First-principles data

Task: estimate the GGA-PBE result for the (11-20) face of Al2NP (space group No. 156) (3.5-Å-thick slab).
Answer: surface energy γ 0.4 J m-2

Q: What does GGA-PBEsol give for the (10-10) face of AgCoSb2 (space group No. 164) (7.0-Å-thick slab) (remark: doubtful: it includes the strain energy of another functional's geometry)?
A: The surface energy γ is 1.0 J m-2.

Task: estimate the r²SCAN result for the (1 0 0) face of AlNi4Sr (space group No. 65) (spin-restricted).
Answer: surface energy γ 1.4 J m-2

Task: estimate the r²SCAN+rVV10 result for the (110) surface of ScPdAs (space group P4/nmm).
Answer: surface energy γ 1.3 J m-2

Task: estimate the r²SCAN+rVV10 result for the (1 0 0) face of α-N3Na.
Answer: surface energy γ 0.3 J m-2

Task: estimate the r²SCAN+rVV10 result for the (0 0 1) face of BeH2O2 (space group No. 5).
Answer: surface energy γ 0.2 J m-2

Q: What does r²SCAN give for the (10-11) face of B2LaRh3 (space group No. 191)?
A: The surface energy γ is 1.5 J m-2.

Q: What does LDA give for the (1 1 0) face of zinc-blende InP (8.4-Å-thick slab) (remark: doubtful: it includes the strain energy of another functional's geometry)?
A: The surface energy γ is 0.8 J m-2.
In experiments on the (110) surface of InP (F-43m), the surface energy is 0.86 J/m² ((110) face, fracture surface energy).

Task: estimate the GGA-PBE result for the (100) surface of rock-salt LaSb (space group Fm-3m).
Answer: surface energy γ 0.5 J m-2

Q: What does LDA give for the (11-20) face of BrCo2P (space group No. 187) (9.6-Å-thick slab) (remark: doubtful: it includes the strain energy of another functional's geometry)?
A: The surface energy γ is 0.9 J m-2.

Task: estimate the r²SCAN result for the (0001) face of NSnTi2 (space group No. 194) (differently terminated).
Answer: surface energy γ 1.8 J m-2

Task: estimate the GGA-PBEsol result for the (100) surface of TiTaN (space group Cmmm) (14.0 Å film) (remark: doubtful: it includes the strain energy of another functional's geometry).
Answer: surface energy γ 2.7 J m-2

Q: What does r²SCAN give for the (11-20) face of SrPtSb-type AsBaPt?
A: The surface energy γ is 0.8 J m-2.

Q: What does PET-MAD-S 1.6 (machine-learned potential) give for the (11-20) face of AgAl (space group No. 166) (4.4-Å-thick slab)?
A: The surface energy γ is 1.2 J m-2.

Task: estimate the GGA-PBEsol result for the (0 1 0) face of brookite (O2Ti) (9.2-Å-thick slab).
Answer: surface energy γ 1.0 J m-2
As measured, O2Ti (brookite, Pbca) has a mean surface energy of 1 J/m² (calorimetry).

Q: What does r²SCAN give for the (1 1 0) face of Ir2LuY (space group No. 225)?
A: The surface energy γ is 1.6 J m-2.

Task: estimate the LDA result for the (11-20) face of rhombohedral Sb (8.8-Å-thick slab) (remark: doubtful: it includes the strain energy of another functional's geometry).
Answer: surface energy γ 0.5 J m-2

Task: estimate the GGA-PBE result for the (1 0 1) face of NiRuSi4 (space group No. 123) (12.7-Å-thick slab) (remark: doubtful: it includes the strain energy of another functional's geometry).
Answer: surface energy γ 1.0 J m-2

Q: What does r²SCAN give for the (0001) face of BCLi (space group No. 194) (differently terminated) (remark: may be polar)?
A: The surface energy γ is 2.1 J m-2.

Q: What does RPBE give for the (100) surface of TiNbS4 (space group Cmmm) (12.5 Å film) (remark: doubtful: it includes the strain energy of another functional's geometry)?
A: The surface energy γ is 0.1 J m-2.

Task: estimate the PET-OMAD-S (machine-learned potential) result for the (1 0 0) face of Rh2Sn (space group No. 62) (5.5-Å-thick slab).
Answer: surface energy γ 1.5 J m-2

Task: estimate the r²SCAN result for the (11-20) face of Ga4Nb2Zr3 (space group No. 193).
Answer: surface energy γ 1.9 J m-2

Q: What does PET-OMat-S (machine-learned potential) give for the (0 1 0) face of AsGa3P2 (space group No. 44) (11.8-Å-thick slab)?
A: The surface energy γ is 0.7 J m-2.

Task: estimate the r²SCAN result for the (3 2 1) face of NbSi31 (space group No. 217) (remark: perhaps lowered by a distortion).
Answer: surface energy γ 1.5 J m-2